First-principles data

With PBE, we obtain for SmNi2Si (Pnma) a volume of the unit cell of 252.5 Å³ and a number of formula units Z of 4.
Calculations on CsRbPtC2 (P3m1) with PBEsol yield a unit cell volume (Z = 1) of 135.1 Å³.